BiPt<sub>2</sub>BaAs in P2<sub>1</sub>/m by r2SCAN -> energy above hull 47 meV/atom, cohesive energy 4.47 eV/atom, states at Fermi level 0.67 per eV per atom, unenhanced Sommerfeld coefficient 7.95 mJ/(mol K²), density 10.81 g/cm³, formation energy with spin-orbit coupling -0.708 eV/atom
Al<sub>4</sub>Pt<sub>3</sub>PdY<sub>2</sub> in P-4m2 by r2SCAN -> energy above hull 14 meV/atom, cohesive energy 5.53 eV/atom, states at Fermi level 0.70 per eV per atom, unenhanced Sommerfeld coefficient 16.5 mJ/(mol K²), density 8.88 g/cm³, formation energy with spin-orbit coupling -1.147 eV/atom
BiU3O4 in P4/mmm by r2SCAN+U -> energy above hull 4 meV/atom, states at Fermi level 0.37 per eV per atom, unenhanced Sommerfeld coefficient 7.04 mJ/(mol K²), density 11.17 g/cm³, states at Fermi level with spin-orbit coupling 0.46 per eV per atom
Ru<sub>2</sub>MnV<sub>5</sub> in I4/mmm by r2SCAN -> energy above hull 35 meV/atom, cohesive energy 5.20 eV/atom, states at Fermi level 0.57 per eV per atom, unenhanced Sommerfeld coefficient 10.72 mJ/(mol K²), density 8.20 g/cm³
Sc2MgPd2 in P4/mbm by r2SCAN -> energy above hull 0.0 meV/atom, cohesive energy 4.33 eV/atom, states at Fermi level 0.80 per eV per atom, unenhanced Sommerfeld coefficient 9.40 mJ/(mol K²), density 5.67 g/cm³
GaZn<sub>2</sub>Ni<sub>12</sub>Hf in P4/mmm by r2SCAN -> energy above hull 16 meV/atom, cohesive energy 4.49 eV/atom, states at Fermi level 0.56 per eV per atom, unenhanced Sommerfeld coefficient 21.1 mJ/(mol K²), density 9.83 g/cm³, formation energy with spin-orbit coupling -0.243 eV/atom
LaCm<sub>2</sub>N<sub>3</sub> in C2/m by r2SCAN -> energy above hull 22 meV/atom, cohesive energy 5.85 eV/atom, states at Fermi level 0.07 per eV per atom, unenhanced Sommerfeld coefficient 0.19 ×10⁻⁴ k_B/K per atom, density 11.1 g/cm³, net moment 14 μB per formula unit
SnSc<sub>3</sub>O in P4/mbm by r2SCAN -> energy above hull 61 meV/atom, cohesive energy 5.27 eV/atom, states at Fermi level 0.60 per eV per atom, unenhanced Sommerfeld coefficient 7.10 mJ/(mol K²), density 5.07 g/cm³, formation energy with spin-orbit coupling -1.630 eV/atom
Al<sub>2</sub>Cu<sub>4</sub>VSc in I4<sub>1</sub>/amd by r2SCAN -> energy above hull 73 meV/atom, cohesive energy 4.20 eV/atom, states at Fermi level 0.42 per eV per atom, unenhanced Sommerfeld coefficient 7.92 mJ/(mol K²), density 6.09 g/cm³
TcRb<sub>6</sub>F<sub>12</sub> in P-1 by r2SCAN -> energy above hull 102 meV/atom, cohesive energy 3.68 eV/atom, states at Fermi level 0.79 per eV per atom, unenhanced Sommerfeld coefficient 35.3 mJ/(mol K²), density 3.01 g/cm³
Pd2HfGa in Fm-3m by r2SCAN -> energy above hull 36 meV/atom, cohesive energy 5.09 eV/atom, states at Fermi level 0.53 per eV per atom, unenhanced Sommerfeld coefficient 5.04 mJ/(mol K²), density 11.82 g/cm³, formation energy with spin-orbit coupling -0.740 eV/atom
Ga<sub>3</sub>Ir<sub>2</sub>Sr in Cmcm by r2SCAN -> energy above hull 0.0 meV/atom, cohesive energy 4.74 eV/atom, states at Fermi level 0.35 per eV per atom, unenhanced Sommerfeld coefficient 4.98 mJ/(mol K²), density 10.04 g/cm³, formation energy with spin-orbit coupling -0.625 eV/atom
Zn<sub>5</sub>Rh<sub>2</sub>Ca<sub>5</sub> in C2/m by r2SCAN -> energy above hull 71 meV/atom, cohesive energy 2.73 eV/atom, states at Fermi level 0.50 per eV per atom, unenhanced Sommerfeld coefficient 14.3 mJ/(mol K²), density 4.36 g/cm³
Co<sub>12</sub>Mg<sub>2</sub>P<sub>7</sub> in P-6 by r2SCAN -> energy above hull 0.0 meV/atom, cohesive energy 4.52 eV/atom, states at Fermi level 0.42 per eV per atom, unenhanced Sommerfeld coefficient 21.0 mJ/(mol K²), density 6.85 g/cm³
Sc5TeSe4 in Immm by r2SCAN -> energy above hull 74 meV/atom, cohesive energy 4.92 eV/atom, states at Fermi level 0.64 per eV per atom, unenhanced Sommerfeld coefficient 15.1 mJ/(mol K²), density 5.19 g/cm³, formation energy with spin-orbit coupling -1.669 eV/atom
PtPd<sub>4</sub>Ni<sub>4</sub> in I4/mmm by r2SCAN -> energy above hull 51 meV/atom, cohesive energy 4.52 eV/atom, states at Fermi level 1.14 per eV per atom, unenhanced Sommerfeld coefficient 24.21 mJ/(mol K²), density 11.93 g/cm³, formation energy with spin-orbit coupling 0.002 eV/atom
RhCrAs<sub>2</sub> in Pmn2<sub>1</sub> by r2SCAN -> energy above hull 28 meV/atom, cohesive energy 4.12 eV/atom, states at Fermi level 0.38 per eV per atom, unenhanced Sommerfeld coefficient 3.56 mJ/(mol K²), density 8.02 g/cm³
Sn<sub>4</sub>Ir<sub>4</sub>Ba<sub>3</sub> in I-43m by r2SCAN -> energy above hull 0.0 meV/atom, cohesive energy 4.88 eV/atom, states at Fermi level 0.64 per eV per atom, unenhanced Sommerfeld coefficient 16.6 mJ/(mol K²), density 9.80 g/cm³, formation energy with spin-orbit coupling -0.542 eV/atom
PrCo2P2 in I4/mmm by r2SCAN -> energy above hull 1 meV/atom, states at Fermi level 0.47 per eV per atom, unenhanced Sommerfeld coefficient 5.55 mJ/(mol K²), density 6.91 g/cm³, net moment without 4f moments 1.71 μB per formula unit
Pd<sub>6</sub>Fe in C2/m by r2SCAN -> energy above hull 10 meV/atom, cohesive energy 4.29 eV/atom, states at Fermi level 0.74 per eV per atom, unenhanced Sommerfeld coefficient 12.25 mJ/(mol K²), density 11.26 g/cm³
Th<sub>2</sub>AcLaSb<sub>4</sub> in P2/m by r2SCAN+rVV10 -> energy above hull 3 meV/atom, cohesive energy 5.30 eV/atom, states at Fermi level 0.47 per eV per atom, unenhanced Sommerfeld coefficient 8.80 mJ/(mol K²), density 8.00 g/cm³, formation energy with spin-orbit coupling -1.310 eV/atom
SnSrBa<sub>2</sub>O in Imma by r2SCAN+rVV10 -> energy above hull 24 meV/atom, cohesive energy 4.22 eV/atom, states at Fermi level 0.016 per eV per atom, unenhanced Sommerfeld coefficient 0.20 mJ/(mol K²), density 5.41 g/cm³, formation energy with spin-orbit coupling -1.675 eV/atom
ZnSc<sub>2</sub>YC in P4/mmm by r2SCAN -> energy above hull 46 meV/atom, cohesive energy 4.71 eV/atom, states at Fermi level 0.59 per eV per atom, unenhanced Sommerfeld coefficient 7.00 mJ/(mol K²), density 4.29 g/cm³
Mg2Rh4Si3 in Cmce by r2SCAN -> energy above hull 42 meV/atom, cohesive energy 5.11 eV/atom, states at Fermi level 0.40 per eV per atom, unenhanced Sommerfeld coefficient 8.46 mJ/(mol K²), density 6.87 g/cm³
ScYI<sub>4</sub> in P2/m by r2SCAN+rVV10 -> energy above hull 57 meV/atom, cohesive energy 3.75 eV/atom, states at Fermi level 0.53 per eV per atom, unenhanced Sommerfeld coefficient 7.44 mJ/(mol K²), density 5.10 g/cm³, formation energy with spin-orbit coupling -1.334 eV/atom
GaZnZr in Pnma by r2SCAN -> energy above hull 0.0 meV/atom, cohesive energy 3.89 eV/atom, states at Fermi level 0.31 per eV per atom, unenhanced Sommerfeld coefficient 2.22 mJ/(mol K²), density 7.36 g/cm³
MoW<sub>2</sub>V in F-43m by r2SCAN -> energy above hull 2 meV/atom, cohesive energy 6.66 eV/atom, states at Fermi level 0.43 per eV per atom, unenhanced Sommerfeld coefficient 4.08 mJ/(mol K²), density 14.09 g/cm³, formation energy with spin-orbit coupling -0.088 eV/atom
PtNiW in Imm2 by r2SCAN -> energy above hull 8 meV/atom, cohesive energy 6.31 eV/atom, states at Fermi level 0.54 per eV per atom, unenhanced Sommerfeld coefficient 3.81 mJ/(mol K²), density 17.63 g/cm³, formation energy with spin-orbit coupling -0.198 eV/atom
Pt<sub>6</sub>RhV in P4/mmm by r2SCAN -> energy above hull 47 meV/atom, cohesive energy 5.80 eV/atom, states at Fermi level 1.30 per eV per atom, unenhanced Sommerfeld coefficient 24.48 mJ/(mol K²), density 18.54 g/cm³, formation energy with spin-orbit coupling -0.267 eV/atom
La<sub>5</sub>Sb in Cmmm by r2SCAN -> energy above hull 112 meV/atom, cohesive energy 4.13 eV/atom, states at Fermi level 1.14 per eV per atom, unenhanced Sommerfeld coefficient 16.14 mJ/(mol K²), density 6.69 g/cm³, formation energy with spin-orbit coupling -0.428 eV/atom
GaMn<sub>6</sub>V<sub>5</sub> in Immm by r2SCAN -> energy above hull 0.0 meV/atom, cohesive energy 4.05 eV/atom, states at Fermi level 0.48 per eV per atom, unenhanced Sommerfeld coefficient 13.7 mJ/(mol K²), density 6.77 g/cm³
Ni<sub>2</sub>Mg<sub>2</sub>Sc<sub>3</sub> in Cmmm by r2SCAN -> energy above hull 44 meV/atom, cohesive energy 3.79 eV/atom, states at Fermi level 0.62 per eV per atom, unenhanced Sommerfeld coefficient 10.15 mJ/(mol K²), density 3.67 g/cm³